Computed values

Formula & Symmetry & Functional & Result \\
\hline
ThHfN₂H₂ & I4̄2d & r²SCANh & unit-cell volume 292.8 Å³; number of formula units Z 4 \\
orthorhombic copper germanide & - & PET-MAD-S 1.6 (machine-learned potential) & cell volume (Z = 2) 98.39 Å³ \\
TiSbI₃Cl₄ & P3̄ & r²SCAN+D4 & conventional cell volume 668.3 Å³; number of atoms in the cell 18; volume per atom 37.13 Å³ \\
WMoSe₂S₂ & Pmc2₁ & r²SCAN+rVV10 & cell volume 231.8 Å³; number of formula units Z 2 \\
CeTi₃N₅ & Cmcm & DFT-PBE & unit cell volume 393.5 Å³; number of atoms in the cell 36 \\
Ca₃Mg & P6̄m2 & MACE-MPA-0 (machine-learned potential) & volume of the conventional unit cell (4 atoms) 152.5 Å³ \\
Ba6AlSbP & P-6 & PET-OMat-S (machine-learned potential) & volume of the unit cell 372.5 Å³; number of atoms in the cell 9 \\
Dy3Ir3Ga8 & Immm & DFT-r2SCAN & conventional cell volume (28 atoms) 499.0 Å³ \\